Simulation summary

## yttrium scandium nitride (YSc₅N₆) (space group C2/m)
r2SCAN results
Cv (T = 50 K): 13 J/(mol K)
Cv (T = 100 K): 73 J/(mol K)
Cv (T = 200 K): 179 J/(mol K)
Cv (T = 298 K): 230 J/(mol K)
Cv (T = 600 K): 280 J/(mol K)
Cv (T = 1000 K): 292 J/(mol K)

## strontium aluminum germanide (SrAl₂Ge₂) (space group P3̄m1)
r2SCAN results
Cv (T = 50 K): 31.0 J/(mol K)
Cv (T = 100 K): 72.0 J/(mol K)
Cv (T = 200 K): 105.5 J/(mol K)
Cv (T = 298 K): 115.0 J/(mol K)
Cv (T = 600 K): 122.0 J/(mol K)
Cv (T = 1000 K): 124.0 J/(mol K)

## barium neodymium zinc oxide (BaNd₂ZnO₅) (space group I4/mcm)
r2SCAN results
Cv (T = 50 K): 43.2 J/(mol K)
Cv (T = 100 K): 104.4 J/(mol K)
Cv (T = 200 K): 166.5 J/(mol K)
Cv (T = 298 K): 191.7 J/(mol K)
Cv (T = 600 K): 215.1 J/(mol K)
Cv (T = 1000 K): 220.5 J/(mol K)

## elpasolite-type AgKCs₂F₆
r2SCAN results
Cv (T = 50 K): 96 J/(mol K)
Cv (T = 100 K): 159 J/(mol K)
Cv (T = 200 K): 210 J/(mol K)
Cv (T = 298 K): 228 J/(mol K)
Cv (T = 600 K): 244 J/(mol K)
Cv (T = 1000 K): 247 J/(mol K)

## MgMnVP₂O₈F₂ (space group P1̄)
r2SCAN+U results
Cv (T = 50 K): 32 J/(mol K)
Cv (T = 100 K): 98 J/(mol K)
Cv (T = 200 K): 198 J/(mol K)
Cv (T = 298 K): 256 J/(mol K)
Cv (T = 600 K): 330 J/(mol K)
Cv (T = 1000 K): 356 J/(mol K)

## GaNi₂Se₂S (space group Cc)
r2SCAN results
Cv (T = 50 K): 42.0 J/(mol K)
Cv (T = 100 K): 88.2 J/(mol K)
Cv (T = 200 K): 126.6 J/(mol K)
Cv (T = 298 K): 138.6 J/(mol K)
Cv (T = 600 K): 146.4 J/(mol K)
Cv (T = 1000 K): 148.8 J/(mol K)

## VCeO₄Cl (space group C2/m)
r2SCAN results
Cv (T = 50 K): 30.8 J/(mol K)
Cv (T = 100 K): 74.2 J/(mol K)
Cv (T = 200 K): 118.3 J/(mol K)
Cv (T = 298 K): 139.3 J/(mol K)
Cv (T = 600 K): 162.4 J/(mol K)
Cv (T = 1000 K): 170.1 J/(mol K)

## yavapaiite-type BaGe(PO4)2 (space group C2/m)
r2SCAN results
Cv (T = 50 K): 31 J/(mol K)
Cv (T = 100 K): 78 J/(mol K)
Cv (T = 200 K): 150 J/(mol K)
Cv (T = 298 K): 194 J/(mol K)
Cv (T = 600 K): 258 J/(mol K)
Cv (T = 1000 K): 282 J/(mol K)

## lanthanum bismuth sulfide (La₃BiS₆) (space group R3̄)
r2SCAN+rVV10 results
Cv (T = 50 K): 80 J/(mol K)
Cv (T = 100 K): 160 J/(mol K)
Cv (T = 200 K): 218 J/(mol K)
Cv (T = 298 K): 234 J/(mol K)
Cv (T = 600 K): 246 J/(mol K)
Cv (T = 1000 K): 248 J/(mol K)

## TaOBr₃ (tantalum(V) oxybromide) (space group C2/m)
r2SCAN+rVV10 results
Cv (T = 50 K): 48.0 J/(mol K)
Cv (T = 100 K): 79.5 J/(mol K)
Cv (T = 200 K): 104.5 J/(mol K)
Cv (T = 298 K): 113.5 J/(mol K)
Cv (T = 600 K): 121.0 J/(mol K)
Cv (T = 1000 K): 123.5 J/(mol K)

## calcium aluminum phosphide (Ca₃AlP₃) (space group Pnma)
r2SCAN results
Cv (T = 50 K): 28.0 J/(mol K)
Cv (T = 100 K): 85.4 J/(mol K)
Cv (T = 200 K): 140.0 J/(mol K)
Cv (T = 298 K): 157.5 J/(mol K)
Cv (T = 600 K): 170.1 J/(mol K)
Cv (T = 1000 K): 172.9 J/(mol K)

## ordered Sn₀.₇₅Ge₀.₂₅S (space group Pm)
r2SCAN+rVV10 results
Cv (T = 50 K): 18.0 J/(mol K)
Cv (T = 100 K): 32.8 J/(mol K)
Cv (T = 200 K): 44.0 J/(mol K)
Cv (T = 298 K): 47.0 J/(mol K)
Cv (T = 600 K): 49.2 J/(mol K)
Cv (T = 1000 K): 49.6 J/(mol K)

## manganese indium chromium sulfide (MnInCr₄S₈) (space group F4̄3m)
r2SCAN results
Cv (T = 50 K): 55 J/(mol K)
Cv (T = 100 K): 160 J/(mol K)
Cv (T = 200 K): 274 J/(mol K)
Cv (T = 298 K): 312 J/(mol K)
Cv (T = 600 K): 339 J/(mol K)
Cv (T = 1000 K): 346 J/(mol K)

## FeLaTeO₆ (space group P3̄1c)
r2SCAN+U results
Cv (T = 50 K): 28.8 J/(mol K)
Cv (T = 100 K): 70.2 J/(mol K)
Cv (T = 200 K): 133.2 J/(mol K)
Cv (T = 298 K): 170.1 J/(mol K)
Cv (T = 600 K): 207.9 J/(mol K)
Cv (T = 1000 K): 217.8 J/(mol K)

## Ti2Cu (space group I4/mmm)
r2SCAN results
Cv (T = 50 K): 16.8 J/(mol K)
Cv (T = 100 K): 42.3 J/(mol K)
Cv (T = 200 K): 63.3 J/(mol K)
Cv (T = 298 K): 69.3 J/(mol K)
Cv (T = 600 K): 73.5 J/(mol K)
Cv (T = 1000 K): 74.4 J/(mol K)

## Sc3Te2S2 (space group C2/m)
r2SCAN results
Cv (T = 50 K): 44.8 J/(mol K)
Cv (T = 100 K): 104.3 J/(mol K)
Cv (T = 200 K): 149.8 J/(mol K)
Cv (T = 298 K): 162.4 J/(mol K)
Cv (T = 600 K): 171.5 J/(mol K)
Cv (T = 1000 K): 173.6 J/(mol K)